Calculated properties

We ran r2SCAN+rVV10 shifted to the HSE06 gap on In2LaSe4Y in P2/m and found that its refractive index at 589 nm (along b) is 3.20, its refractive index at 589 nm (along a) is 3.21 and its refractive index at 589 nm (perpendicular to the ab plane) is 3.50. When HS2V in P21/m is calculated with r2SCAN+rVV10 shifted to the HSE06 gap, the refractive index at 589 nm (perpendicular to the ab plane) is 2.59, the refractive index at 589 nm (along b) is 3.97 and the refractive index at 589 nm (along a) is 3.94. When BiO6SbZn2 in R3 is calculated with r2SCAN shifted to the HSE06 gap, the refractive index at 589 nm (across c) is 2.14 and the refractive index at 589 nm (along c) is 2.17. We ran r2SCAN shifted to the HSE06 gap on B6BrCs3H12Se4 in P63mc and found that its refractive index at 589 nm (across c) is 1.85 and its refractive index at 589 nm (along c) is 1.86. When CsLiRuF6 in P312 is calculated with r2SCAN shifted to the HSE06 gap, the refractive index at 589 nm (across c) is 1.54 and the refractive index at 589 nm (along c) is 1.53. When AgPaRbTe3 in P21/m is calculated with r2SCAN+rVV10 shifted to the HSE06 gap, the refractive index at 589 nm (at 29° from a) is 2.62, the refractive index at 589 nm (at 9° from b) is 2.90 and the refractive index at 589 nm (at 48° from c) is 2.99. We ran r2SCAN+rVV10 shifted to the HSE06 gap on C2H6CuISe in P21/c and found that its refractive index at 589 nm (along c) is 1.98, its refractive index at 589 nm (along b) is 1.99 and its refractive index at 589 nm (along a) is 2.02. When huebnerite MnO4W is calculated with r2SCAN+U shifted to the HSE06 gap, the refractive index at 589 nm (along b) is 2.25, the refractive index at 589 nm (at 23° from c) is 2.34 and the refractive index at 589 nm (at 24° from a) is 2.46. As measured, it has a refractive index of 2.22 (huebnerite, at 589 nm).